{"formula": "Cu3POSe3", "sg": "Cm", "xc": "r2SCAN", "electron Frohlich coupling": 0.338, "electron polaron binding [meV]": 8.7, "electron polaron mass [m_e]": 0.26, "hole Frohlich coupling": 0.547, "hole polaron binding [meV]": 14, "hole polaron mass [m_e]": 0.67}
{"formula": "BaAl2Te2Se2", "sg": "No. 66", "xc": "r2SCAN+rVV10 and r2SCAN", "electron Frohlich coupling": 1.30, "electron polaron binding [meV]": 28, "electron polaron mass [m_e]": 0.54, "hole Frohlich coupling": 1.84, "hole polaron binding [meV]": 40, "hole polaron mass [m_e]": 1.1}
{"formula": "Ba2ZrSnO6", "sg": "Fm-3m", "xc": "r2SCAN", "electron Frohlich coupling": 1.95, "electron polaron binding [meV]": 128, "electron polaron mass [m_e]": 0.67, "hole Frohlich coupling": 3.91, "hole polaron binding [meV]": 264, "hole polaron mass [m_e]": 5.0}
{"formula": "Ge2SeS3", "sg": "No. 8", "xc": "r2SCAN+rVV10 and r2SCAN", "electron Frohlich coupling": 0.642, "electron polaron binding [meV]": 27, "electron polaron mass [m_e]": 0.66, "hole Frohlich coupling": 1.15, "hole polaron binding [meV]": 49, "hole polaron mass [m_e]": 2.3}
{"formula": "Mg2GeO4", "sg": "No. 74", "xc": "r2SCAN", "electron Frohlich coupling": 1.57, "electron polaron binding [meV]": 130, "electron polaron mass [m_e]": 0.46, "hole Frohlich coupling": 5.15, "hole polaron binding [meV]": 451, "mean longitudinal polar phonon [meV]": 81}
{"formula": "BaSr2GaO4F", "sg": "No. 140", "xc": "r2SCAN", "electron Frohlich coupling": 2.34, "electron polaron binding [meV]": 125, "electron polaron mass [m_e]": 0.65, "hole Frohlich coupling": 6.34, "mean longitudinal polar phonon [meV]": 52}
{"formula": "BaBiO(BO3)", "sg": "No. 12", "xc": "r2SCAN", "electron Frohlich coupling": 3.35, "electron polaron binding [meV]": 153, "electron polaron mass [m_e]": 1.8, "hole Frohlich coupling": 7.52, "mean longitudinal polar phonon [meV]": 43}
{"formula": "RbSr(BH4)3", "sg": "No. 33", "xc": "r2SCAN", "electron Frohlich coupling": 6.36, "mean longitudinal polar phonon [meV]": 27}
{"formula": "SrBi2Al2O7", "sg": "R32", "xc": "r2SCAN", "electron Frohlich coupling": 4.91, "electron polaron binding [meV]": 180, "mean longitudinal polar phonon [meV]": 33}
{"formula": "CsY(SeO3)2", "sg": "No. 205", "xc": "r2SCAN", "electron Frohlich coupling": 3.68, "electron polaron binding [meV]": 179, "electron polaron mass [m_e]": 2.3, "hole Frohlich coupling": 4.56, "hole polaron binding [meV]": 225, "hole polaron mass [m_e]": 4.6}
{"formula": "itsiite (Ba2CaSi4B2O14)", "xc": "r2SCAN", "electron Frohlich coupling": 2.94, "electron polaron binding [meV]": 176, "electron polaron mass [m_e]": 1.0, "mean longitudinal polar phonon [meV]": 57}
{"formula": "RbGaH2", "sg": "No. 62", "xc": "r2SCAN", "electron Frohlich coupling": 1.29, "electron polaron binding [meV]": 52, "hole Frohlich coupling": 1.72, "hole polaron binding [meV]": 69, "hole polaron mass [m_e]": 0.46, "mean longitudinal polar phonon [meV]": 40}
{"formula": "ZnGaAlTe4", "sg": "No. 82", "xc": "r2SCAN+rVV10 and r2SCAN", "electron Frohlich coupling": 0.360, "electron polaron binding [meV]": 9.8, "electron polaron mass [m_e]": 0.34, "hole Frohlich coupling": 0.438, "hole polaron binding [meV]": 12, "hole polaron mass [m_e]": 0.47}
{"formula": "C10H8ClCuN2S", "sg": "No. 2", "xc": "r2SCAN+rVV10 and r2SCAN", "electron Frohlich coupling": 2.99, "electron polaron binding [meV]": 84, "electron polaron mass [m_e]": 12, "hole Frohlich coupling": 3.31, "hole polaron binding [meV]": 96, "hole polaron mass [m_e]": 18}
{"formula": "Ba5Ga4Se10", "sg": "No. 42", "xc": "r2SCAN+rVV10 and r2SCAN", "electron Frohlich coupling": 2.15, "electron polaron binding [meV]": 41, "electron polaron mass [m_e]": 0.96, "hole Frohlich coupling": 4.01, "hole polaron binding [meV]": 77, "mean longitudinal polar phonon [meV]": 18}
{"formula": "Cs2SiS3", "sg": "No. 12", "xc": "r2SCAN+rVV10 and r2SCAN", "electron Frohlich coupling": 5.96, "mean longitudinal polar phonon [meV]": 20}